Computed values

According to HSE06 + spin-orbit coupling, electron transport in ZnYGe (#194) has an absolute Seebeck coefficient S(T = 900 K) at doping level N = 1e+18 cm⁻³ of -18 μV/K, an absolute Seebeck coefficient S(T = 900 K) at doping level N = 1e+19 cm⁻³ of -18 μV/K, an absolute Seebeck coefficient S(T = 900 K) at doping level N = 1e+20 cm⁻³ of -18 μV/K and an absolute Seebeck coefficient S(T = 900 K) at doping level N = 1e+21 cm⁻³ of -15 μV/K.

According to Boltzmann equation in r2SCAN, Cd2MgO3 (#36) has a proportion of κ_L due to wave-like phonon tunnelling at 300 K (Boltzmann equation, r2SCAN) of 1.76 %, a max-to-min anisotropy ratio of the phonon thermal conductivity at 300 K from r²SCAN BTE calculations of 1.66, a 300 K lattice thermal conductivity (LTC) in the lowest-κ direction from r2SCAN Boltzmann transport calculations of 6.68 W/(m K), a r2SCAN BTE mode-averaged phonon linewidth normalized by frequency at 300 K of 1.30 % and a BTE-calculated mean phonon thermal conductivity κ_ph at 300 K using the r²SCAN functional of 8.68 W/(m K).

According to HSE06 hybrid DFT, TiSe2S (#11) (carriers: both) has a HSE06 electron effective mass along the lightest direction of 0.11 m_e, a m_e* (HSE06, heaviest direction) of 14.08 m_e, an assured electron density-of-states effective mass (HSE06) of 1.37 m_e, a N_v*K* (electrons, HSE06) of 11.5, an assured Fermi surface complexity factor for electrons from HSE06 of 8.8 and a smallest HSE06-calculated vertical energy difference between the electron band and the next band near the CB edge of 0.17 eV.

According to r2SCAN+rVV10, MnZn2Te3 (#156) has a computed minimum direct energy gap of 1.76 eV and a computed band gap with SOC of 1.63 eV.

According to HSE06, as a correction to r2SCAN+rVV10, a (001)-oriented surface of InSbSe3 (#62) has a surface HSE06 ionisation potential (IP) of 5.90 eV and an E_vac − E_CBM (HSE06, most stable face) of 4.41 eV.

According to r2SCAN meta-GGA, CoHf2Si2 (#12) has a largest sphere-integrated spin magnetisation of 0.81 μB.

At the HSE06 hybrid DFT level, neutral antisite indium on the silver sublattice (InAg) (site 1 of 3) in AlIn3Ag4Sr2 (#115) (30-atom cell, from the pure elements) (remark: doubtful: it includes the strain energy of another functional's geometry) shows a formation energy E_f of -0.36 eV.

According to r2SCAN meta-GGA, α-SmB3O6 (at 600 K) has a median velocity of phonons carrying heat along the best-conducting direction of 3.1 km/s and a τ_median of heat carriers along the axis of largest κ of 0.52 ps.

According to r2SCAN meta-GGA, Ir2TiO6 (#113) has a computed energy gap of 0.00 eV.

According to HSE06 hybrid DFT, Ce3NaRb3S8 (#166) has a computed energy gap of 1.98 eV.

According to r2SCAN meta-GGA, Al3Ga5Ca2 (#115) has a cell volume per atom of 20.3 A^3/atom.

At the r2SCAN+rVV10 level, Ca(111)/TiSi(210) shows a vertical distance across the interface of 2.20 Å.